Computed values

crystal & symmetry & functional & crystallographic density Dx [g/cm³] & energy above the convex hull of competing phases [meV per atom] & cohesion energy [eV atom⁻¹] \\
\hline
lithium permanganate & No. 63 & DFT-PBE & 2.68 & -60 & 4.50 \\